InAlAsSb (space group Pmm2) was studied in DFT-PBE, where its volume of the unit cell equals 119.5 Å³ and its number of formula units Z equals 1.
Ir2O6PbSr (space group P-6m2) was studied in SevenNet-l3i5 (machine-learned potential), where its unit cell volume equals 140.4 Å³, its number of formula units Z equals 1 and its volume per atom equals 14.04 Å³.
GaNiY2 (space group P4/mmm) was studied in DFT-r2SCAN, where its unit-cell volume (Z = 1) equals 83.93 Å³ and its volume per atom equals 20.98 Å³.
LuO4W (space group P2/c) was studied in DFT-HSE06, where its cell volume V equals 141.6 Å³, its number of formula units Z equals 2 and its volume per atom equals 11.80 Å³.